First-principles data

HSE06 gives Nb<sub>4</sub>O<sub>15</sub>Sr<sub>5</sub> (space group P-3m1) a clamped-ion dielectric permittivity ε(∞) of 4.25, a refraction index of 2.06, a birefringence of 0.109, a sub-bandgap reflectance of 0.120 and an α<sub>e</sub> of 39.7 Å³ per formula unit.
r2SCAN and r2SCAN+rVV10 predicts that CaSb2F8 (space group C2/m) has a clamped-ion dielectric permittivity ε(∞) of 2.58, an ionic dielectric constant of 10.4, a refraction index of 1.61, a birefringence of 0.085, a sub-bandgap reflectance of 0.054 and an α<sub>e</sub> of 14.0 Å³ per formula unit.
HSE06 predicts that BaCO<sub>3</sub> (space group Pmmn) has a clamped-ion dielectric permittivity ε(∞) of 2.97, a refraction index of 1.72, a birefringence of 0.160, a sub-bandgap reflectance of 0.071 and an α<sub>e</sub> of 6.30 Å³ per formula unit. In the lab, BaCO3 (Pnma) shows a refractive index of 1.6 (pigment). In the lab, BaCO3 (witherite, Pnma) shows a size of the birefringence of 0.148 (at 589 nm, gamma minus alpha).
r2SCAN gives HBO2 (space group Cc) a clamped-ion dielectric permittivity ε(∞) of 2.74, a lowest optical phonon frequency at Γ of 261 1/cm and a wavenumber of the highest vibrational mode at the Brillouin zone center with TO–LO splitting of 3316 1/cm.
r2SCAN and r2SCAN+rVV10 gives SrMo2O5(SeO3)2 (space group P-1) a clamped-ion dielectric permittivity ε(∞) of 3.84, an ionic dielectric constant of 7.18, a refraction index of 1.96, a birefringence of 0.328, a sub-bandgap reflectance of 0.105 and an α<sub>e</sub> of 26.9 Å³ per formula unit.
HSE06 gives Gd<sub>2</sub>O<sub>7</sub>Zr<sub>2</sub> pyrochlore a clamped-ion dielectric permittivity ε(∞) of 4.19, a refraction index of 2.05, a birefringence of 0.000, a sub-bandgap reflectance of 0.118 and an α<sub>e</sub> of 18.2 Å³ per formula unit.
HSE06 predicts that O<sub>4</sub>SeTe (space group C2) has a clamped-ion dielectric permittivity ε(∞) of 4.14, a lowest optical phonon frequency at Γ of 34 1/cm and a wavenumber of the highest vibrational mode at the Brillouin zone center with TO–LO splitting of 840 1/cm.
r2SCAN+U and HSE06 predicts that Ba<sub>2</sub>Mo<sub>3</sub>O<sub>10</sub> (space group C2/m) has a clamped-ion dielectric permittivity ε(∞) of 5.70, an ionic dielectric constant of 35.0, a refraction index of 2.39, a birefringence of 0.360, a sub-bandgap reflectance of 0.168 and an α<sub>e</sub> of 29.7 Å³ per formula unit.